crystal, space group, case, theory, result
Cu2CdSiTeSe3, Cm, In on Cd's site, DD-RSH-CAM, transition level ε(0/+1) measured from the VBM 1.44 eV; transition level ε(0/+1) measured down from the CBM 0.34 eV; transition level ε(-1/0) measured from the VBM 1.62 eV; transition level ε(-1/0) measured down from the CBM 0.16 eV
trigonal Al2GaInCl8, "P-3m1, #164", -, r²SCAN+rVV10, In-site Vzz -3.33 ×10²¹ V/m²; EFG asymmetry parameter η at the In site 0.00; magnitude of CQ(In) 62.1 MHz; highest nuclear quadrupole resonance frequency of indium 10.4 MHz; Ga-site Vzz -1.04 ×10²¹ V/m²; EFG asymmetry parameter η at the Ga site 0.00
tetragonal Zn3PdSr2Ge4, "P-4m2, #115", -, r²SCAN, shear modulus of elasticity 31.2 GPa; tensile modulus 81.3 GPa; Poisson ratio (ν) 0.31; volumetric mass density 6.34 g cm⁻³; B 69.5 GPa; universal anisotropy factor AU 0.12
SrCuSeF, P4/nmm, "Se on F's site, in the growth that favours it most", r²SCAN with HSE06 band edges, "E_f(q = 0, EF = E_VBM) 3.74 eV; E_f(q = -1, EF = E_VBM) 3.85 eV"